When Pb substituting for Ta (11-fold site) in Ta5Si3 (space group Fmmm) (1 in 20) is calculated with HSE06, the DOS within ~0.4 eV of EF is 0.313 states/eV per atom.

When CrPt2Cd (space group P4/mmm, no. 123) (+2.4% uniaxial deformation along [110], cell otherwise fixed) is calculated with PBEsol, the DOS within ~0.4 eV of EF is 0.729 states/eV per atom, the maximum site-projected spin moment is 2.194 μ_B, the strain energy is 7.206 meV atom⁻¹ and the σ (uniaxial, tension positive) is 6.144 GPa.

When lead on the silver site (PbAg) in La4Pt3Ag (space group Pmm2, no. 25) (site fraction 1/4) is calculated with optB88-vdW, the DOS within ~0.4 eV of EF is 0.752 states/eV per atom.

We ran r2SCAN on SrMg2In6 (space group Immm, no. 71) and found that its DOS within ~0.4 eV of EF is 0.320 states/eV per atom.

We ran HSE06 on antimony on the molybdenum site (Sb_Mo) (site 1 of 2) in Mo2VSnS8 (space group P3m1, no. 156) (site fraction 1/6) and found that its DOS within ~0.4 eV of EF is 0.141 states/eV per atom, its spin polarization near the Fermi level is 15.84 %, its net magnetic moment of the simulation cell (spin only) is 3.074 μ_B and its maximum site-projected spin moment is 1.211 μ_B.

We ran rVV10 on chlorine on the tellurium site (ClTe) in Nb2Se3Te (space group P-6m2, no. 187) (site fraction 1/6) and found that its DOS within ~0.4 eV of EF is 0.778 states/eV per atom.

We ran optPBE-vdW on YPd5Al (space group P4/mmm, no. 123) and found that its DOS within ~0.4 eV of EF is 0.391 states/eV per atom.

When Al3BP3Sb (space group Pmm2, no. 25) (cell parameters taken from Al3BP3As) is calculated with BEEF-vdW, the DOS within ~0.4 eV of EF is 0.090 states/eV per atom.

When a neutral antimony vacancy (VSb) (5-fold site) in Sr2MgPd4Sb3 (space group P-4m2, no. 115) (cell size N_atoms = 30) is calculated with r2SCAN, the DOS within ~0.4 eV of EF is 0.397 states/eV per atom.

We ran r2SCAN on LaCu2AsP (space group Cmmm, no. 65) and found that its DOS within ~0.4 eV of EF is 0.352 states/eV per atom and its energy relative to the Cmcm ordering is 0.974 meV atom⁻¹.

We ran r2SCAN on potassium on the strontium site (KSr) in SrIrIn2 (space group Cmcm, no. 63) (site fraction 1/8) and found that its DOS within ~0.4 eV of EF is 0.484 states/eV per atom.

When a neutral titanium vacancy (VTi) in Ti4MnSe8 (space group I-4m2, no. 119) (cell size N_atoms = 26) is calculated with r2SCAN, the DOS within ~0.4 eV of EF is 0.213 states/eV per atom, the spin polarization near the Fermi level is 42.52 %, the net magnetic moment of the simulation cell (spin only) is 9.993 μ_B and the maximum site-projected spin moment is 4.279 μ_B.

We ran PBEsol on Ca4MgCdPd4 (space group C2/m, no. 12) and found that its DOS within ~0.4 eV of EF is 0.427 states/eV per atom, its maximum zone-centre phonon frequency ω_max of the modelled cell is 293.3 cm⁻¹ and its mixing enthalpy with respect to Immm Ca2MgPd2 and Immm Ca2CdPd2 is 0.103 meV atom⁻¹.

When Cs2PbCrCl6 (space group Fm-3m, no. 225) (FM state) is calculated with r2SCAN, the DOS within ~0.4 eV of EF is 0.218 states/eV per atom, the spin polarization near the Fermi level is 100 % and the maximum site-projected spin moment is 3.723 μ_B.

We ran optB88-vdW on LaIrIn2 (space group Cmcm, no. 63) and found that its DOS within ~0.4 eV of EF is 0.552 states/eV per atom.

When LaPd2F8 (space group C2/m, no. 12) is calculated with r2SCAN+rVV10 (remark: doubtful: a missing or small moment may come from starting with too little spin, or none), the DOS within ~0.4 eV of EF is 0.230 states/eV per atom.